First-principles data

Within r²SCAN + spin-orbit coupling, ordered GeTe0.25Se0.75 [#31] (remark: The undoped crystal's own electrons and holes change the coefficient by 10 μV/K or more up to 10¹⁸ per cm³ at 600 K and up to 10¹⁹ at 900 K, and the second set's often at heavier doping and lower temperature too. Those values hang on the gap, and on giving electrons and holes the same relaxation time. r2SCAN usually makes a gap too narrow. HSE06 gives these bands a gap of 0.81 eV) is found to have a ratio of electrical conductivity to relaxation time at 300 K without doping of 1.6e-05 ×10¹⁸ per Ω m s, a ratio of electrical conductivity to relaxation time at 600 K without doping of 0.024 ×10¹⁸ per Ω m s and a ratio of electrical conductivity to relaxation time at 900 K without doping of 0.37 ×10¹⁸ per Ω m s.
Within HSE06 + spin-orbit coupling, SrAg2SiSe2S2 [C2] is found to have an intrinsic conductivity normalised by the scattering time τ along the axis of highest σ at 900 K of 0.0010 ×10¹⁸ per Ω m s, an undoped conductivity-to-relaxation-time ratio in the second most conductive principal direction at 900 K of 0.00075 ×10¹⁸ per Ω m s and an undoped σ/τ along the least conducting axis at 900 K of 0.00043 ×10¹⁸ per Ω m s.
Ba2ZnAsN [#11] was studied in HSE06 + spin-orbit coupling, where its intrinsic conductivity normalised by the scattering time τ along the axis of highest σ at 900 K equals 0.012 ×10¹⁸ per Ω m s, its undoped conductivity-to-relaxation-time ratio in the second most conductive principal direction at 900 K equals 0.0031 ×10¹⁸ per Ω m s and its undoped σ/τ along the least conducting axis at 900 K equals 0.0013 ×10¹⁸ per Ω m s.
Within r²SCAN + spin-orbit coupling, Na3NpO4(OH)2 [#43] (remark: The undoped crystal's own electrons and holes change the coefficient by 10 μV/K or more up to 10¹⁸ per cm³ at 900 K, and the second set's often at heavier doping and lower temperature too. Those values hang on the gap, and on giving electrons and holes the same relaxation time. r2SCAN usually makes a gap too narrow. HSE06 gives these bands a gap of 3.14 eV; The holes are so heavy that they may hop rather than move in bands, which the calculation assumes) is found to have a ratio of electrical conductivity to relaxation time at 900 K without doping of 0.00093 ×10¹⁸ per Ω m s.
LaTiGe3 [#194] was studied in r²SCAN + spin-orbit coupling (remark: The undoped crystal's own electrons and holes change the coefficient by 10 μV/K or more up to 10²¹ per cm³ at 300 K, up to 10²¹ at 600 K and up to 10²¹ at 900 K, and the second set's often at heavier doping and lower temperature too. Those values, of which some even have their sign reversed, hang on the overlap, and on giving electrons and holes the same relaxation time. HSE06 gives these bands no gap), where its undoped conductivity σ along lattice vector a divided by scattering time τ at 300 K equals 140 ×10¹⁸ per Ω m s, its undoped conductivity σ along lattice vector a divided by scattering time τ at 600 K equals 150 ×10¹⁸ per Ω m s, its undoped conductivity σ along lattice vector a divided by scattering time τ at 900 K equals 150 ×10¹⁸ per Ω m s, its ratio of c-axis electrical conductivity to relaxation time at 300 K without doping equals 150 ×10¹⁸ per Ω m s, its ratio of c-axis electrical conductivity to relaxation time at 600 K without doping equals 160 ×10¹⁸ per Ω m s and its ratio of c-axis electrical conductivity to relaxation time at 900 K without doping equals 160 ×10¹⁸ per Ω m s.
Within r²SCAN + spin-orbit coupling, ordered Mg0.5Hg0.5Se [#31] (remark: The undoped crystal's own electrons and holes change the coefficient by 10 μV/K or more up to 10¹⁸ per cm³ at 900 K, and the second set's often at heavier doping and lower temperature too. Those values hang on the gap, and on giving electrons and holes the same relaxation time. r2SCAN usually makes a gap too narrow. HSE06 gives these bands a gap of 1.31 eV) is found to have a ratio of electrical conductivity to relaxation time at 600 K without doping of 0.00096 ×10¹⁸ per Ω m s and a ratio of electrical conductivity to relaxation time at 900 K without doping of 0.027 ×10¹⁸ per Ω m s.
BaAs2P [#12] was studied in HSE06 + spin-orbit coupling, where its ratio of electrical conductivity to relaxation time at 600 K without doping equals 0.00093 ×10¹⁸ per Ω m s and its ratio of electrical conductivity to relaxation time at 900 K without doping equals 0.030 ×10¹⁸ per Ω m s.
MgTiIrGa [#216] was studied in r²SCAN + spin-orbit coupling (remark: The undoped crystal's own electrons and holes change the coefficient by 10 μV/K or more up to 10¹⁸ per cm³ at 900 K, and the second set's often at heavier doping and lower temperature too. Those values hang on the gap, and on giving electrons and holes the same relaxation time. HSE06 gives these bands a gap of 1.49 eV), where its ratio of electrical conductivity to relaxation time at 600 K without doping equals 0.00037 ×10¹⁸ per Ω m s and its ratio of electrical conductivity to relaxation time at 900 K without doping equals 0.030 ×10¹⁸ per Ω m s.
Within r²SCAN + spin-orbit coupling, chalcopyrite ZnSnAs2 (remark: The undoped crystal's own electrons and holes change the coefficient by 10 μV/K or more up to 10¹⁸ per cm³ at 600 K and up to 10¹⁹ at 900 K, and the second set's often at heavier doping and lower temperature too. Those values, of which some even have their sign reversed, hang on the gap, and on giving electrons and holes the same relaxation time. r2SCAN usually makes a gap too narrow. HSE06 gives these bands a gap of 0.71 eV) is found to have an undoped conductivity σ along lattice vector a divided by scattering time τ at 300 K of 0.0037 ×10¹⁸ per Ω m s, an undoped conductivity σ along lattice vector a divided by scattering time τ at 600 K of 0.15 ×10¹⁸ per Ω m s, an undoped conductivity σ along lattice vector a divided by scattering time τ at 900 K of 0.63 ×10¹⁸ per Ω m s, a ratio of c-axis electrical conductivity to relaxation time at 300 K without doping of 0.0035 ×10¹⁸ per Ω m s, a ratio of c-axis electrical conductivity to relaxation time at 600 K without doping of 0.15 ×10¹⁸ per Ω m s and a ratio of c-axis electrical conductivity to relaxation time at 900 K without doping of 0.60 ×10¹⁸ per Ω m s.
MgPtAu2O4 [P2/m] was studied in r²SCAN + spin-orbit coupling (remark: The undoped crystal's own electrons and holes change the coefficient by 10 μV/K or more up to 10¹⁹ per cm³ at 300 K, up to 10¹⁹ at 600 K and up to 10²⁰ at 900 K, and the second set's often at heavier doping and lower temperature too. Those values hang on the gap, and on giving electrons and holes the same relaxation time. r2SCAN usually makes a gap too narrow. HSE06 gives these bands a gap of 0.75 eV), where its intrinsic conductivity normalised by the scattering time τ along the axis of highest σ at 300 K equals 0.48 ×10¹⁸ per Ω m s, its intrinsic conductivity normalised by the scattering time τ along the axis of highest σ at 600 K equals 3.5 ×10¹⁸ per Ω m s, its intrinsic conductivity normalised by the scattering time τ along the axis of highest σ at 900 K equals 8.6 ×10¹⁸ per Ω m s, its undoped conductivity-to-relaxation-time ratio in the second most conductive principal direction at 300 K equals 0.22 ×10¹⁸ per Ω m s, its undoped conductivity-to-relaxation-time ratio in the second most conductive principal direction at 600 K equals 1.5 ×10¹⁸ per Ω m s and its undoped conductivity-to-relaxation-time ratio in the second most conductive principal direction at 900 K equals 3.5 ×10¹⁸ per Ω m s.
Within r²SCAN + spin-orbit coupling, SrCa2As2 [#164] is found to have a ratio of electrical conductivity to relaxation time at 900 K without doping of 9.2e-05 ×10¹⁸ per Ω m s.
K2AgP [Cmcm] was studied in r²SCAN + spin-orbit coupling (remark: The undoped crystal's own electrons and holes change the coefficient by 10 μV/K or more up to 10¹⁸ per cm³ at 900 K, and the second set's often at heavier doping and lower temperature too. Those values hang on the gap, and on giving electrons and holes the same relaxation time. r2SCAN usually makes a gap too narrow. HSE06 gives these bands a gap of 1.83 eV), where its ratio of electrical conductivity to relaxation time at 900 K without doping equals 0.0015 ×10¹⁸ per Ω m s.
Within HSE06 + spin-orbit coupling, BaGe [Cmcm] is found to have a ratio of c-axis electrical conductivity to relaxation time at 300 K without doping of 130 ×10¹⁸ per Ω m s, a ratio of c-axis electrical conductivity to relaxation time at 600 K without doping of 140 ×10¹⁸ per Ω m s and a ratio of c-axis electrical conductivity to relaxation time at 900 K without doping of 150 ×10¹⁸ per Ω m s.
CuNbN2 [R-3m] was studied in r²SCAN + spin-orbit coupling (remark: The undoped crystal's own electrons and holes change the coefficient by 10 μV/K or more up to 10¹⁸ per cm³ at 600 K and up to 10¹⁹ at 900 K, and the second set's often at heavier doping and lower temperature too. Those values hang on the gap, and on giving electrons and holes the same relaxation time. r2SCAN usually makes a gap too narrow. HSE06 gives these bands a gap of 1.12 eV), where its ratio of electrical conductivity to relaxation time at 300 K without doping equals 0.00051 ×10¹⁸ per Ω m s, its ratio of electrical conductivity to relaxation time at 600 K without doping equals 0.091 ×10¹⁸ per Ω m s and its ratio of electrical conductivity to relaxation time at 900 K without doping equals 0.73 ×10¹⁸ per Ω m s.
SrIn2N2 [#194] was studied in HSE06 + spin-orbit coupling, where its undoped conductivity σ along lattice vector a divided by scattering time τ at 600 K equals 6.1e-05 ×10¹⁸ per Ω m s, its undoped conductivity σ along lattice vector a divided by scattering time τ at 900 K equals 0.0042 ×10¹⁸ per Ω m s, its ratio of c-axis electrical conductivity to relaxation time at 600 K without doping equals 0.00015 ×10¹⁸ per Ω m s and its ratio of c-axis electrical conductivity to relaxation time at 900 K without doping equals 0.0091 ×10¹⁸ per Ω m s.
chalcopyrite Ga0.5Al0.5As [#122] was studied in HSE06 + spin-orbit coupling, where its undoped conductivity σ along lattice vector a divided by scattering time τ at 900 K equals 4.2e-05 ×10¹⁸ per Ω m s and its ratio of c-axis electrical conductivity to relaxation time at 900 K without doping equals 4.2e-05 ×10¹⁸ per Ω m s.